{"compound": "Hf2WO7", "space_group": "P4/nmm", "method": "r²SCAN+rVV10", "conventional cell volume (Z = 2) [Å³]": 293.4}
{"compound": "La2Ni2AsSb", "space_group": "Amm2", "method": "PBEsol", "conventional cell volume [Å³]": 257.6, "number of formula units Z": 2, "volume per atom [Å³]": 21.47}
{"compound": "TaPt3", "space_group": "P-6m2", "method": "HSE06", "conventional cell volume [Å³]": 63.14, "number of formula units Z": 1}
{"compound": "CsCu2Br3", "space_group": "Cmcm", "method": "r²SCAN", "conventional cell volume [Å³]": 704.9, "number of formula units Z": 4}
{"compound": "lithium zinc iodide", "space_group": "I-4", "method": "r²SCANh", "conventional cell volume (14 atoms) [Å³]": 493.2}
{"compound": "Sc2Co8Ni13B6", "space_group": "Fm-3m", "method": "PBEsol", "conventional cell volume [Å³]": 1132, "number of formula units Z": 4}
{"compound": "zinc-blende beryllium sulfide", "space_group": "F-43m", "method": "PBEsol", "conventional cell volume (Z = 4) [Å³]": 113.3}
{"compound": "MoSI", "space_group": "F-43m", "method": "r²SCAN", "conventional cell volume [Å³]": 1149, "number of atoms in the cell": 48, "volume per atom [Å³]": 23.94}
{"compound": "CuHgAlCl6", "space_group": "C2", "method": "r²SCAN+D4", "conventional cell volume (18 atoms) [Å³]": 477.4}
{"compound": "CaAs2O6", "space_group": "C2/m", "method": "HSE06", "conventional cell volume [Å³]": 271.9, "number of atoms in the cell": 18}
{"compound": "InGa3Al3As7", "space_group": "R3m", "method": "GFN1-xTB (tight binding)", "conventional cell volume (hexagonal axes, Z = 3) [Å³]": 972.9}
{"compound": "SnSiO4", "space_group": "P-3m1", "method": "PBEsol", "conventional cell volume [Å³]": 264.8, "number of formula units Z": 2, "volume per atom [Å³]": 22.06}
{"compound": "Hf6CdAg5", "space_group": "Cmm2", "method": "r²SCAN", "conventional cell volume [Å³]": 470.2, "number of atoms in the cell": 24, "volume per atom [Å³]": 19.59}
{"compound": "CaScAuTe3", "space_group": "P2_1/m", "method": "PET-MAD-S 1.6 (machine-learned potential)", "conventional cell volume (Z = 2) [Å³]": 335.7, "volume per atom [Å³]": 27.98}
{"compound": "Ti12Zn3Sn", "space_group": "Im-3m", "method": "r²SCAN", "conventional cell volume [Å³]": 527.9, "number of atoms in the cell": 32}
{"compound": "AgCd2GaSe2S2", "space_group": "Cm", "method": "r²SCAN+rVV10", "conventional cell volume [Å³]": 394.2, "number of formula units Z": 2}